Computed values

Calculations on monoclinic Cu2ZnSiSe3S in Cm, No. 8 with r²SCAN yield an incompressibility of 76 GPa.

Calculations on orthorhombic intermetallic Dy2Ni2Al in Immm, No. 71 with r²SCAN yield an incompressibility of 98 GPa.

Calculations on monoclinic intermetallic Sc3Co2Sn4 in C2/m, No. 12 with r²SCAN yield an incompressibility of 82 GPa.

Calculations on tetragonal LaY2O4I in P4/mmm, No. 123 with GGA-PBEsol yield an incompressibility of 64 GPa.

With N12, we obtain for orthorhombic Cd3Hg2S4Te in Imm2, No. 44 an incompressibility of 53 GPa.

With r2SCAN+rVV10, we obtain for hexagonal La3CuGeSe7 in P63, No. 173 an incompressibility of 58 GPa.

With r²SCAN, we obtain for cubic intermetallic YScNiZn in F-43m, No. 216 an incompressibility of 85 GPa.

With r²SCAN, we obtain for tetragonal ordered Pd3In0.5Al0.5 in P4/mmm, No. 123 an incompressibility of 170 GPa.